{"formula": "zeta-Zn13Mn", "xc": "DFT-r2SCAN", "mean Bader charge (Mn) [e]": 0.60, "mean Bader charge (Zn) [e]": -0.05}
{"formula": "AuNi3Si6", "sg": "R-3m", "xc": "DFT-r2SCAN", "highest mode slope [cm-1/GPa]": 3.8, "highest mode Gruneisen parameter": 1.52, "least Gruneisen parameter of modes from 50 cm-1": 1.52, "bulk modulus [GPa]": 165}